DFT results

With DFT-HSE06, we obtain for tetragonal NaYB4C4 (I422, #97) a unit-cell volume of 202.2 Å³ and a number of formula units Z of 2.
With HISS, we obtain for orthorhombic In3GaP4 (Pmm2, #25) a unit cell volume of 190.5 Å³ and a number of formula units Z of 1.
With HSE06+D3, we obtain for CH7N7O4 (Pc) a unit cell volume (38 atoms) of 347.5 Å³.
Calculations on tetragonal CuHg2BS4 (I-4, #82) with DFT-HSE06 yield a conventional cell volume (Z = 2) of 309.0 Å³.